We ran r2SCAN+rVV10 with HSE06 band edges on a native Sb interstitial in ordered In₀.₂₅Al₀.₇₅Sb [P4̄3m, #215] (optimal growth conditions for forming the defect) and found that its ΔEf(q = +3) with the Fermi energy at the VBM is 2.40 eV, its ΔEf(q = +2) with the Fermi energy at the VBM is 2.60 eV, its ΔEf(q = +1) with the Fermi energy at the VBM is 2.38 eV, its ΔEf(q = 0) with the Fermi energy at the VBM is 3.16 eV, its ΔEf(q = -1) with the Fermi energy at the VBM is 4.07 eV and its ΔEf(q = -2) with the Fermi energy at the VBM is 6.49 eV.

We ran r2SCAN with HSE06 band edges on a Co-site vacancy in Co1 O6 Sr2 Ta1 [Fm3̄m, #225] (optimal growth conditions for forming the defect) (remark: further charges may be stable) and found that its ΔEf(q = +1) with the Fermi energy at the VBM is 4.60 eV, its ΔEf(q = -1) with the Fermi energy at the VBM is 7.78 eV and its ΔEf(q = -3) with the Fermi energy at the VBM is 9.50 eV.

We ran r2SCAN with HSE06 band edges on H in an interstitial position in Ga5 O12 Sc3 [Ia3̄d, #230] (optimal growth conditions for forming the defect) and found that its ΔEf(q = +1) with the Fermi energy at the VBM is -1.89 eV and its ΔEf(q = -1) with the Fermi energy at the VBM is 6.63 eV.

When V vacancy in beta-V2O5 [P21/m] (site 2e at 0.74 0.25 0.22, in equilibrium with the phases into which the crystal would decompose) is calculated with r2SCAN+rVV10 with HSE06 band edges, the ΔEf(q = -5) with the Fermi energy at the VBM is 15.99 eV.